First-principles data

Q: What does r2SCAN+rVV10 give for amorphous silicon lanthanum aluminum oxynitride (La/(Si+La+Al) = 0.34, Al/(Si+La+Al) = 0.05, N/(N+O) = 0.19) (remark: a learned potential made the glass)?
A: The phonon entropy at room temperature is 2.08 k_B per atom and the zero-point vibrational energy is 88.0 meV atom⁻¹.